DFT results

At the r2SCAN + SOC level, tetragonal Ga<sub>4</sub>Cu<sub>3</sub>CoY<sub>2</sub> (P-4m2) shows an orbital moments (spins along c, Co) of 0.068 μB and an orbital moments (spins along a, Co) of 0.071 μB.
According to PBEsol, rhombohedral Al<sub>2</sub>Ga<sub>3</sub>N<sub>4</sub>P (R3m) (biaxially strained by +1% in the (10-10) plane, cell otherwise fixed) has a lowest optical phonon at the zone centre (negative if imaginary) of 66.25 cm⁻¹.
According to PET-OMat-S (machine-learned potential), Ru2CuAl3 (Cmmm) has a lowest optical phonon at the zone centre (negative if imaginary) of 133.2 cm⁻¹.
At the r2SCAN level, orthorhombic SmBS<sub>3</sub> (Pna2<sub>1</sub>) shows a powder d of 13.6 pm/V, a largest d with pump and harmonic polarised alike of 20.4 pm/V and a Miller ratio of 0.096 pm/V.
According to r2SCAN+rVV10 with HSE06 band edges, a Sb(01-12) contact to 1L-WSe<sub>2</sub> (remark: this method failed a lab check: a barrier's change between two contacts, against spectra) has an electron barrier of 0.724 eV and a hole barrier of 1.03 eV.
At the r2SCAN+rVV10 level, hexagonal PtSrSb (P-6m2) shows an interband ε2 (0.5 eV) of 8.7, an interband ε2 (0.75 eV) of 4.6, an interband ε2 (1 eV) of 5.2, an interband ε2 (1.25 eV) of 24, an interband ε2 (1.5 eV) of 15 and an interband ε2 (2 eV) of 5.8.
According to r2SCAN+D4, monoclinic In<sub>2</sub>Se<sub>7</sub> (P2<sub>1</sub>/c) has an exfoliation energy of 15.0 meV/Å².
At the r2SCAN+rVV10 level, the (110) orthorhombic ordered Mg<sub>0.75</sub>Cd<sub>0.25</sub>Se surface (Pmn2<sub>1</sub>) shows a surface energy of 0.6 J/m2.
According to r2SCAN, the Si–S complex (Si<sub>In</sub>–S<sub>As</sub>) in CuAu-I ordered In<sub>0.5</sub>Ga<sub>0.5</sub>As (ordered alloy structure) has a binding energy (positive if they attract) (S_As(+1) + Si_In(+1) → S_As–Si_In(+2)) of -0.64 eV.
At the r2SCAN+rVV10 level, orthorhombic Ca(SCN)<sub>2</sub>·2H<sub>2</sub>O (Pnma) shows an electrons per atom (filled shells, H 1s) of 0.4, a band centre from the valence band top (filled shells, H 1s) of -8.24 eV, an electrons per atom (filled shells, S 3p) of 4.4 and a band centre from the valence band top (filled shells, S 3p) of -2.19 eV.
According to r2SCAN + SOC, AgCuGa2Se2Te2 (C2) (remark: The undoped crystal's own electrons and holes change the coefficient by 10 μV/K or more up to 10¹⁸ per cm³ at 600 K and up to 10¹⁹ at 900 K, and the second set's often at heavier doping and lower temperature too. Those values, of which some even have their sign reversed, hang on the gap, and on giving electrons and holes the same relaxation time. r2SCAN usually makes a gap too narrow. HSE06 gives these bands a gap of 1.07 eV) has a undoped Seebeck coefficient (best conducting, 300 K) of -568 μV/K, a undoped Seebeck coefficient (best conducting, 600 K) of -309 μV/K, a undoped Seebeck coefficient (best conducting, 900 K) of -212 μV/K, a undoped Seebeck coefficient (second, 300 K) of -658 μV/K, a undoped Seebeck coefficient (second, 600 K) of -329 μV/K and a undoped Seebeck coefficient (second, 900 K) of -226 μV/K.
At the r2SCAN level, tetragonal Zn<sub>4</sub>Dy<sub>8</sub>Ba<sub>5</sub>O<sub>21</sub> (I4/m) shows a rms displacement along one axis at 0 K (Ba) of 0.037 Å, a rms displacement along one axis at 0 K (Dy) of 0.029 Å, a rms displacement along one axis at 0 K (Zn) of 0.040 Å and a rms displacement along one axis at 0 K (O) of 0.058 Å.